formula & symmetry & theory & volume of the conventional unit cell (hexagonal axes) [Å³] & number of formula units Z \\
\hline
Ca₄As₂HBr & R3̄m & rSCAN & 612.9 & 3 \\